Simulation summary

CO2 in P42/mnm, at 1 GPa / revTPSS (remark: doubtful) / hole conductivity effective mass (directional harmonic mean): 3.043 m_e
CaMg5As4 in P-3m1 / r²SCAN / hole conductivity effective mass (directional harmonic mean): 0.269 m_e